- La2RhIr3Si4 in P-4m2: DFT (r2SCAN) unit cell volume 176.5 Å³, number of atoms in the cell 10, volume per atom 17.65 Å³